Calculated properties

According to r²SCAN+rVV10, CrSe8Ti3 (R-3m, no. 166) has a Ti quadrupolar coupling constant CQ (absolute value) of 14.0 MHz and a max. NQR freq. (Ti) of 3.00 MHz.
According to r²SCAN+U, CaCrF6Li (P-31c, no. 163) has a total magnetic moment per atom of 0.33 Bohr magnetons per atom.
At the r²SCAN+rVV10 shifted to the HSE06 gap level, K2CaPaSe4 (P2/m) shows a calculated energy difference ΔE (absorption onset minus band gap) of 0.26 eV, an optical absorption edge at 10 μm⁻¹ (direct transitions only) of 4.46 eV, a direct absorption coefficient at 589 nm of 0.00 per μm and a limiting efficiency of a 0.5-micrometre-thick solar cell based on the direct absorption spectrum of 8.9 %.
According to AM05, vacancy-ordered double perovskite Cl6Cs2Hf has a direction-averaged optical dielectric constant of 2.865, a direction-averaged n(0) of 1.693 and a Δn (ne − no) of 0.000.